r2SCAN meta-GGA gives SnMgY2O6 (R3, No. 146) (remark: signs depend on the cell's orientation) a SHG coefficient d31 of -0.96 pm/V, a SHG coefficient d11 of 0.96 pm/V, a SHG coefficient d33 of 0.74 pm/V and a SHG coefficient d22 of -0.07 pm/V.
r2SCAN meta-GGA predicts that AlGaBaO4 (C2, No. 5) (remark: signs depend on the cell's orientation) has a SHG coefficient d23 of 1.14 pm/V, a SHG coefficient d22 of -0.53 pm/V, a SHG coefficient d16 of -0.45 pm/V and a SHG coefficient d14 of -0.36 pm/V.
r2SCAN meta-GGA predicts that Y2WO6 (P212121) (remark: signs depend on the cell's orientation) has a SHG coefficient d14 of -0.60 pm/V.
r2SCAN meta-GGA gives Li2ZnGeO4 (Pc) (remark: signs depend on the cell's orientation) a SHG coefficient d11 of 1.21 pm/V, a SHG coefficient d13 of -0.51 pm/V, a SHG coefficient d31 of 0.33 pm/V, a SHG coefficient d32 of -0.16 pm/V, a SHG coefficient d33 of 0.06 pm/V and a SHG coefficient d12 of -0.02 pm/V.